Simulation summary

compound, symmetry, method, remark, result
sylvanite (AuAgTe4), -, HSE06 with spin–orbit coupling, -, "Seebeck coeff. (intrinsic, 3rd most conductive direction, 300 K) 64 μV/K; Seebeck coeff. (intrinsic, 3rd most conductive direction, 600 K) 40 μV/K; Seebeck coeff. (intrinsic, 3rd most conductive direction, 900 K) 28 μV/K"
kesterite-type ZnCu2GeTe4, -, r2SCAN with spin–orbit coupling, "The undoped crystal's own electrons and holes change the coefficient by 10 μV/K or more up to 10²⁰ per cm³ at 300 K, up to 10²⁰ at 600 K and up to 10²⁰ at 900 K, and the second set's often at heavier doping and lower temperature too. Those values, of which some even have their sign reversed, hang on the overlap, and on giving electrons and holes the same relaxation time. r2SCAN can close a real gap. HSE06 gives these bands a gap of 0.37 eV", undoped Seebeck coefficient at 300 K -14 μV/K; undoped Seebeck coefficient at 600 K -15 μV/K; undoped Seebeck coefficient at 900 K -5 μV/K
GeNb3S6, No. 193, HSE06 with spin–orbit coupling, -, undoped Seebeck coefficient at 300 K 10 μV/K; undoped Seebeck coefficient at 600 K 21 μV/K; undoped Seebeck coefficient at 900 K 31 μV/K
SrS2, I4/mcm, r2SCAN with spin–orbit coupling, -, "thermopower S (undoped, c direction, 900 K) -211 μV/K"
ScHCl, No. 166, r2SCAN with spin–orbit coupling, "The undoped crystal's own electrons and holes change the coefficient by 10 μV/K or more up to 10²⁰ per cm³ at 300 K, up to 10²¹ at 600 K and up to 10²¹ at 900 K, and the second set's often at heavier doping and lower temperature too. Those values, of which some even have their sign reversed, hang on the overlap, and on giving electrons and holes the same relaxation time. r2SCAN can close a real gap. HSE06 gives these bands no gap", "undoped thermopower at 300 K with ∇T along a -31 μV/K; undoped thermopower at 600 K with ∇T along a -39 μV/K; undoped thermopower at 900 K with ∇T along a -40 μV/K; thermopower S (undoped, c direction, 300 K) -26 μV/K; thermopower S (undoped, c direction, 600 K) -61 μV/K; thermopower S (undoped, c direction, 900 K) -97 μV/K"
Ca3CrN4, Pnma, r2SCAN with spin–orbit coupling, -, "thermopower S (undoped, c direction, 900 K) -562 μV/K"
BiSe2, No. 12, r2SCAN with spin–orbit coupling, "The undoped crystal's own electrons and holes change the coefficient by 10 μV/K or more up to 10¹⁸ per cm³ at 600 K and up to 10¹⁹ at 900 K, and the second set's often at heavier doping and lower temperature too. Those values hang on the gap, and on giving electrons and holes the same relaxation time. r2SCAN usually makes a gap too narrow. HSE06 gives these bands a gap of 0.99 eV", undoped Seebeck coefficient at 600 K -216 μV/K; undoped Seebeck coefficient at 900 K -129 μV/K
α-LaS2, No. 14, HSE06 with spin–orbit coupling, -, undoped Seebeck coefficient at 900 K -103 μV/K
Al2InBiS6, No. 15, r2SCAN with spin–orbit coupling, -, "Seebeck coefficient α (undoped, direction of maximum σ, T = 900 K) -212 μV/K; intrinsic Seebeck coefficient along the second most conductive axis at 900 K -257 μV/K; Seebeck coeff. (intrinsic, 3rd most conductive direction, 900 K) -78 μV/K"
CuGeAsS, No. 160, r2SCAN with spin–orbit coupling, "The undoped crystal's own electrons and holes change the coefficient by 10 μV/K or more up to 10²⁰ per cm³ at 300 K, up to 10²⁰ at 600 K and up to 10²¹ at 900 K, and the second set's often at heavier doping and lower temperature too. Those values, of which some even have their sign reversed, hang on the overlap, and on giving electrons and holes the same relaxation time. r2SCAN can close a real gap. HSE06 gives these bands a gap of 0.40 eV", undoped Seebeck coefficient at 300 K -70 μV/K; undoped Seebeck coefficient at 600 K -76 μV/K; undoped Seebeck coefficient at 900 K -81 μV/K
CuSbS3, No. 148, r2SCAN with spin–orbit coupling, "The undoped crystal's own electrons and holes change the coefficient by 10 μV/K or more up to 10¹⁸ per cm³ at 300 K, up to 10¹⁹ at 600 K and up to 10²⁰ at 900 K, and the second set's often at heavier doping and lower temperature too. Those values, of which some even have their sign reversed, hang on the gap, and on giving electrons and holes the same relaxation time. r2SCAN usually makes a gap too narrow. HSE06 gives these bands a gap of 0.86 eV", "undoped thermopower at 300 K with ∇T along a -300 μV/K; undoped thermopower at 600 K with ∇T along a -113 μV/K; undoped thermopower at 900 K with ∇T along a -42 μV/K; thermopower S (undoped, c direction, 300 K) -508 μV/K; thermopower S (undoped, c direction, 600 K) -313 μV/K; thermopower S (undoped, c direction, 900 K) -248 μV/K"
Ta2Co2AlSb, I-42d, r2SCAN with spin–orbit coupling, "The undoped crystal's own electrons and holes change the coefficient by 10 μV/K or more up to 10¹⁹ per cm³ at 900 K, and the second set's often at heavier doping and lower temperature too. Those values hang on the gap, and on giving electrons and holes the same relaxation time. HSE06 gives these bands a gap of 1.31 eV", "undoped thermopower at 600 K with ∇T along a 33 μV/K; undoped thermopower at 900 K with ∇T along a -131 μV/K; thermopower S (undoped, c direction, 600 K) -349 μV/K; thermopower S (undoped, c direction, 900 K) -301 μV/K"
BeAs2, No. 15, r2SCAN with spin–orbit coupling, "The undoped crystal's own electrons and holes change the coefficient by 10 μV/K or more up to 10¹⁸ per cm³ at 600 K and up to 10¹⁹ at 900 K, and the second set's often at heavier doping and lower temperature too. Those values hang on the gap, and on giving electrons and holes the same relaxation time. r2SCAN usually makes a gap too narrow. HSE06 gives these bands a gap of 0.92 eV", "Seebeck coefficient α (undoped, direction of maximum σ, T = 300 K) 23 μV/K; Seebeck coefficient α (undoped, direction of maximum σ, T = 600 K) -39 μV/K; Seebeck coefficient α (undoped, direction of maximum σ, T = 900 K) -42 μV/K; intrinsic Seebeck coefficient along the second most conductive axis at 300 K 343 μV/K; intrinsic Seebeck coefficient along the second most conductive axis at 600 K 122 μV/K; intrinsic Seebeck coefficient along the second most conductive axis at 900 K 73 μV/K"
GaZn2CuTe4, No. 121, r2SCAN with spin–orbit coupling, "The undoped crystal's own electrons and holes change the coefficient by 10 μV/K or more up to 10¹⁸ per cm³ at 900 K, and the second set's often at heavier doping and lower temperature too. Those values hang on the gap, and on giving electrons and holes the same relaxation time. r2SCAN usually makes a gap too narrow. HSE06 gives these bands a gap of 1.54 eV", undoped Seebeck coefficient at 600 K -279 μV/K; undoped Seebeck coefficient at 900 K -154 μV/K
Mo3InSe3, No. 176, r2SCAN with spin–orbit coupling, "The undoped crystal's own electrons and holes change the coefficient by 10 μV/K or more up to 10²⁰ per cm³ at 300 K, up to 10²⁰ at 600 K and up to 10²⁰ at 900 K, and the second set's often at heavier doping and lower temperature too. Those values, of which some even have their sign reversed, hang on the overlap, and on giving electrons and holes the same relaxation time. r2SCAN can close a real gap. HSE06 gives these bands no gap", "undoped thermopower at 300 K with ∇T along a -3 μV/K; undoped thermopower at 600 K with ∇T along a -34 μV/K; undoped thermopower at 900 K with ∇T along a -103 μV/K; thermopower S (undoped, c direction, 900 K) -2 μV/K"
trigonal Te, -, r2SCAN with spin–orbit coupling, "The undoped crystal's own electrons and holes change the coefficient by 10 μV/K or more up to 10¹⁸ per cm³ at 300 K, up to 10¹⁹ at 600 K and up to 10²⁰ at 900 K, and the second set's often at heavier doping and lower temperature too. Those values hang on the gap, and on giving electrons and holes the same relaxation time. r2SCAN usually makes a gap too narrow. HSE06 gives these bands a gap of 0.37 eV", undoped Seebeck coefficient at 300 K -92 μV/K; undoped Seebeck coefficient at 600 K -3 μV/K; undoped Seebeck coefficient at 900 K 60 μV/K
FeAs4, C2/m, r2SCAN with spin–orbit coupling, "The undoped crystal's own electrons and holes change the coefficient by 10 μV/K or more up to 10¹⁸ per cm³ at 300 K, up to 10¹⁹ at 600 K and up to 10²⁰ at 900 K, and the second set's often at heavier doping and lower temperature too. Those values hang on the gap, and on giving electrons and holes the same relaxation time. r2SCAN usually makes a gap too narrow. HSE06 gives these bands a gap of 0.66 eV", "Seebeck coeff. (intrinsic, 3rd most conductive direction, 300 K) -230 μV/K; Seebeck coeff. (intrinsic, 3rd most conductive direction, 600 K) -156 μV/K; Seebeck coeff. (intrinsic, 3rd most conductive direction, 900 K) -107 μV/K"
Al2GeTe, I-42d, r2SCAN with spin–orbit coupling, -, "undoped thermopower at 600 K with ∇T along a -209 μV/K; undoped thermopower at 900 K with ∇T along a -150 μV/K; thermopower S (undoped, c direction, 900 K) 4 μV/K"
WMo2Te2Se4, P3m1, HSE06 with spin–orbit coupling, -, undoped thermopower at 600 K with ∇T along a -387 μV/K; undoped thermopower at 900 K with ∇T along a -240 μV/K
HgAg2SiSeS3, No. 8, HSE06 with spin–orbit coupling, -, "Seebeck coefficient α (undoped, direction of maximum σ, T = 900 K) -320 μV/K; intrinsic Seebeck coefficient along the second most conductive axis at 900 K -600 μV/K; Seebeck coeff. (intrinsic, 3rd most conductive direction, 900 K) -683 μV/K"
TeSe2, No. 166, HSE06 with spin–orbit coupling, -, "undoped thermopower at 300 K with ∇T along a -317 μV/K; undoped thermopower at 600 K with ∇T along a -132 μV/K; undoped thermopower at 900 K with ∇T along a -80 μV/K; thermopower S (undoped, c direction, 300 K) -59 μV/K; thermopower S (undoped, c direction, 600 K) -22 μV/K; thermopower S (undoped, c direction, 900 K) 20 μV/K"
PdCs2As2, No. 63, r2SCAN with spin–orbit coupling, "The undoped crystal's own electrons and holes change the coefficient by 10 μV/K or more up to 10¹⁹ per cm³ at 900 K, and the second set's often at heavier doping and lower temperature too. Those values hang on the gap, and on giving electrons and holes the same relaxation time. r2SCAN usually makes a gap too narrow. HSE06 gives these bands a gap of 1.40 eV", "undoped thermopower at 600 K with ∇T along a -783 μV/K; undoped thermopower at 900 K with ∇T along a -555 μV/K; Seebeck tensor component S_bb at 600 K without doping -809 μV/K; Seebeck tensor component S_bb at 900 K without doping -584 μV/K; thermopower S (undoped, c direction, 600 K) 342 μV/K; thermopower S (undoped, c direction, 900 K) 208 μV/K"
Pb6Se5, No. 12, r2SCAN with spin–orbit coupling, "The undoped crystal's own electrons and holes change the coefficient by 10 μV/K or more up to 10²⁰ per cm³ at 300 K, up to 10²¹ at 600 K and up to 10²¹ at 900 K, and the second set's often at heavier doping and lower temperature too. Those values, of which some even have their sign reversed, hang on the overlap, and on giving electrons and holes the same relaxation time. r2SCAN can close a real gap. HSE06 gives these bands no gap", "Seebeck coeff. (intrinsic, 3rd most conductive direction, 300 K) -68 μV/K; Seebeck coeff. (intrinsic, 3rd most conductive direction, 600 K) -92 μV/K; Seebeck coeff. (intrinsic, 3rd most conductive direction, 900 K) -93 μV/K"
CaGe2, No. 186, HSE06 with spin–orbit coupling, -, "undoped thermopower at 300 K with ∇T along a -45 μV/K; undoped thermopower at 600 K with ∇T along a -80 μV/K; undoped thermopower at 900 K with ∇T along a -101 μV/K; thermopower S (undoped, c direction, 300 K) -9 μV/K; thermopower S (undoped, c direction, 600 K) -11 μV/K; thermopower S (undoped, c direction, 900 K) -6 μV/K"
Sn3Sr5, No. 140, r2SCAN with spin–orbit coupling, "The undoped crystal's own electrons and holes change the coefficient by 10 μV/K or more up to 10²¹ per cm³ at 300 K, up to 10²¹ at 600 K and up to 10²¹ at 900 K, and the second set's often at heavier doping and lower temperature too. Those values, of which some even have their sign reversed, hang on the overlap, and on giving electrons and holes the same relaxation time. r2SCAN can close a real gap. HSE06 gives these bands no gap", undoped thermopower at 300 K with ∇T along a -17 μV/K; undoped thermopower at 600 K with ∇T along a -64 μV/K; undoped thermopower at 900 K with ∇T along a -81 μV/K
CdAg2GeO4, No. 82, HSE06 with spin–orbit coupling, -, undoped Seebeck coefficient at 600 K -465 μV/K; undoped Seebeck coefficient at 900 K -346 μV/K
Zn2OS, No. 122, r2SCAN with spin–orbit coupling, -, undoped Seebeck coefficient at 900 K -780 μV/K
SrPdPt2O6, Cmmm, r2SCAN with spin–orbit coupling, "The undoped crystal's own electrons and holes change the coefficient by 10 μV/K or more up to 10¹⁸ per cm³ at 300 K, up to 10²⁰ at 600 K and up to 10²⁰ at 900 K, and the second set's often at heavier doping and lower temperature too. Those values hang on the gap, and on giving electrons and holes the same relaxation time. r2SCAN usually makes a gap too narrow. HSE06 gives these bands a gap of 1.67 eV", undoped Seebeck coefficient at 300 K 75 μV/K; undoped Seebeck coefficient at 600 K 38 μV/K; undoped Seebeck coefficient at 900 K 14 μV/K
Sn2AgYSe4, No. 10, HSE06 with spin–orbit coupling, -, undoped Seebeck coefficient at 600 K 16 μV/K; undoped Seebeck coefficient at 900 K 54 μV/K
CdAg2SiTe2Se2, No. 42, r2SCAN with spin–orbit coupling, "The undoped crystal's own electrons and holes change the coefficient by 10 μV/K or more up to 10¹⁸ per cm³ at 600 K and up to 10¹⁹ at 900 K, and the second set's often at heavier doping and lower temperature too. Those values, of which some even have their sign reversed, hang on the gap, and on giving electrons and holes the same relaxation time. r2SCAN usually makes a gap too narrow. HSE06 gives these bands a gap of 0.91 eV", undoped Seebeck coefficient at 300 K -479 μV/K; undoped Seebeck coefficient at 600 K -232 μV/K; undoped Seebeck coefficient at 900 K -156 μV/K
beta-RuP4, -, r2SCAN with spin–orbit coupling, "The undoped crystal's own electrons and holes change the coefficient by 10 μV/K or more up to 10¹⁸ per cm³ at 900 K, and the second set's often at heavier doping and lower temperature too. Those values hang on the gap, and on giving electrons and holes the same relaxation time. r2SCAN usually makes a gap too narrow. HSE06 gives these bands a gap of 1.92 eV", "Seebeck coefficient α (undoped, direction of maximum σ, T = 900 K) 80 μV/K; intrinsic Seebeck coefficient along the second most conductive axis at 900 K -178 μV/K; Seebeck coeff. (intrinsic, 3rd most conductive direction, 900 K) -302 μV/K"
VAg3S4, No. 31, r2SCAN with spin–orbit coupling, "The undoped crystal's own electrons and holes change the coefficient by 10 μV/K or more up to 10¹⁸ per cm³ at 600 K and up to 10¹⁹ at 900 K, and the second set's often at heavier doping and lower temperature too. Those values hang on the gap, and on giving electrons and holes the same relaxation time. r2SCAN usually makes a gap too narrow. HSE06 gives these bands a gap of 1.38 eV", "undoped thermopower at 600 K with ∇T along a 610 μV/K; undoped thermopower at 900 K with ∇T along a 426 μV/K; Seebeck tensor component S_bb at 600 K without doping 473 μV/K; Seebeck tensor component S_bb at 900 K without doping 336 μV/K; thermopower S (undoped, c direction, 600 K) -54 μV/K; thermopower S (undoped, c direction, 900 K) 4 μV/K"